Calculated properties

Crystal; Space group; Theory; Result
Bi2IrVTe6; R-3m; r2SCAN+rVV10; unit cell volume (hexagonal axes, 30 atoms) 859.8 Å³
Cu2CaSiS4; I-42m; DFT (PBEsol); "unit cell volume 306.4 Å³; number of atoms in the cell 16"
Li2PrTbO2Se2; P4mm; DFT (r2SCAN); "unit cell volume 142.7 Å³; number of atoms in the cell 8"
Cd2(PO4)(OH); Cc; r2SCAN+rVV10; "unit cell volume 433.4 Å³; number of atoms in the cell 36"
BaMnF4; Cmc21; AM05; "unit cell volume 383.5 Å³; number of atoms in the cell 24"
CuCr2As2S4; P3m1; DFT (r2SCAN); unit cell volume (9 atoms) 165.9 Å³
Cs3AuBr2; Immm; DFT (r2SCAN); "unit cell volume 584.7 Å³; number of formula units Z 2"
ZrTi2Pt4Sb4; I-42m; DFT (r2SCAN); unit cell volume (Z = 2) 484.0 Å³